Simulation summary

Within MS2, skutterudite RhAs3 is found to have a unit cell volume (Z = 8) of 600.6 Å³.

Within HSE06, Pt10AlGaAs2 (I4/mmm) is found to have a conventional cell volume (28 atoms) of 435.0 Å³.

Within PBE0, RbAg2SbS4 (P3221) is found to have a cell volume V (24 atoms) of 655.4 Å³ and a volume per atom of 27.31 Å³.

CsLiTa2O6 (Fm-3m, cubic) was studied in MACE-MPA-0+D3(BJ) (machine-learned potential), where its unit cell volume equals 527.2 Å³ and its number of formula units Z equals 4.

Within PET-OMat-S (machine-learned potential), SrPtAgGa2 (P4/nmm, tetragonal) is found to have a unit cell volume of 213.6 Å³, a number of formula units Z of 2 and a volume per atom of 21.36 Å³.

WCo4Pt (F-43m, cubic) was studied in r2SCAN, where its volume of the conventional unit cell (Z = 4) equals 292.4 Å³ and its volume per atom equals 12.18 Å³.

Zr4Ni5Ag3Sn4 (P-43m, cubic) was studied in PBEsol, where its cell volume V (Z = 1) equals 265.6 Å³.

Within LDA, ZrN (P-62m, hexagonal) is found to have a volume of the conventional unit cell (Z = 3) of 75.75 Å³.

Pu (I4/mmm, tetragonal) was studied in AM05, where its volume of the conventional unit cell (2 atoms) equals 36.67 Å³.

Within HSE06+D3, ZnGa2SiSb4 (P222_1, orthorhombic) is found to have a volume of the conventional unit cell of 431.4 Å³ and a number of formula units Z of 2.

Within r2SCAN, LiTiVO4 (Cmcm) is found to have a conventional cell volume of 298.5 Å³ and a number of atoms in the cell of 28.

Within r2SCAN+U, Rb4Mn3Cl12 (Im-3m, cubic) is found to have a unit cell volume of 1017 Å³ and a number of formula units Z of 2.

Li2Mg3 (R-3m, rhombohedral) was studied in r2SCAN, where its unit cell volume (hexagonal axes, 15 atoms) equals 319.1 Å³ and its volume per atom equals 21.27 Å³.

Ga4Al3PAs6 (R3m, rhombohedral) was studied in HSE06, where its unit-cell volume (hexagonal axes) equals 945.4 Å³, its number of atoms in the cell equals 42 and its volume per atom equals 22.51 Å³.

Zr5Pb3 (P6_3/mcm, hexagonal) was studied in r2SCAN, where its volume of the conventional unit cell equals 377.9 Å³ and its number of atoms in the cell equals 16.

Within r2SCAN+rVV10, BaAgH (Cmcm, orthorhombic) is found to have a unit cell volume (12 atoms) of 288.1 Å³.

Within r2SCAN, Dy2Ni2Al (Immm, orthorhombic) is found to have a volume of the conventional unit cell of 183.9 Å³, a number of atoms in the cell of 10 and a volume per atom of 18.39 Å³.

Within r2SCAN, Ba2AgAuIn (Imm2, orthorhombic) is found to have a cell volume of 311.4 Å³ and a number of atoms in the cell of 10.

Within PBEsol, Co4PtNi3 (C2/m, monoclinic) is found to have a volume of the conventional unit cell (16 atoms) of 178.0 Å³.

Within PBEsol, Sr6SeSTe4 (C2/m) is found to have a volume of the conventional unit cell (24 atoms) of 797.9 Å³.

Within r2SCAN, Nd2NiRuO6 (P21/c) is found to have a unit cell volume (Z = 2) of 239.8 Å³.

Within r2SCAN+U, krausite (KFe(SO4)2·H2O) is found to have a cell volume V (Z = 2) of 361.5 Å³.

Within r2SCAN, Zr (Cmcm, orthorhombic) is found to have a cell volume V (16 atoms) of 373.1 Å³.

Within r2SCAN+rVV10, CsAu(OH)4 (Amm2, orthorhombic) is found to have a unit-cell volume (20 atoms) of 248.6 Å³.

ordered Li2La2Si2.5Ge0.5 (Cm, monoclinic) was studied in PBEsol, where its unit-cell volume equals 571.7 Å³, its number of atoms in the cell equals 28 and its volume per atom equals 20.42 Å³.

GaGeTe (R-3m) was studied in r2SCAN+rVV10, where its volume of the conventional unit cell (hexagonal axes) equals 499.9 Å³ and its number of formula units Z equals 6.

Within r2SCAN+U, LiMnO2 (Pmma, orthorhombic) is found to have a conventional cell volume (Z = 4) of 141.9 Å³.

ordered Cd0.25Hg0.5Zn0.25Te (R3m, rhombohedral) was studied in HSE06, where its volume of the unit cell (hexagonal axes) equals 809.7 Å³ and its number of atoms in the cell equals 24.

Within PBEsol, TiTa2VC4 (P4/mmm, tetragonal) is found to have a cell volume V of 81.80 Å³ and a number of atoms in the cell of 8.

Within vdW-DF2, Cu2ZnSnSe4 (I-42m) is found to have a unit cell volume (16 atoms) of 422.6 Å³.

Within MACE-MPA-0 (machine-learned potential), cubic BiAlO3 is found to have a unit cell volume (Z = 1) of 55.16 Å³.

Within PBEsol, β-Zn2V2O7 (C2/m) is found to have a cell volume (Z = 2) of 264.6 Å³.